| formula | symmetry | case | method | atomic volume [Å3/atom] |
|---|---|---|---|---|
| Sn5SSe3Te | I4mm | -2% uniaxial strain along [001] | r2SCAN | 28 |
| PdAuIn2 | P4/mmm | at 10 GPa | LDA | 17 |
| Hf6ZrTiO2 | P4/mmm | - | SevenNet-l3i5 (machine-learned potential) | 18 |
| CaNb8O14 | Pbam | - | r2SCAN | 12 |